Simulation summary

r2SCAN+rVV10 gives Sr3Au4Sb4 (space group Immm) a bare intraband plasma frequency ħω_p of 3.37 eV, a smallest eigenvalue of the unscreened plasma frequency tensor of 1.53 eV, a lowest plasmon frequency of 11.80 eV, a solar absorptivity of the opaque material of 50 %, a luminous transmittance T_lum for a 10 nm thin film of 28 % and a width of the energy range where the principal components of Re ε differ in sign of 0.00 eV. DFT (r2SCAN) predicts that GaNiFeV (space group F-43m) has a bare intraband plasma frequency ħω_p of 3.21 eV, a smallest eigenvalue of the unscreened plasma frequency tensor of 3.13 eV, a lowest plasmon frequency of 16.50 eV, a solar absorptivity of the opaque material of 43 %, a luminous transmittance T_lum for a 10 nm thin film of 15 % and an average interband ε₂ between 800 and 2500 nm of 31.